Simulation summary

| Compound | Symmetry | Method | Wave-like tunneling fraction of the lattice thermal conductivity at room temperature calculated with r2SCAN [%] | r2SCAN average phonon linewidth-to-frequency ratio at room temperature [%] |
|---|---|---|---|---|
| CsMoBr4 | R3m | Boltzmann equation in r2SCAN | 35 | 7.4 |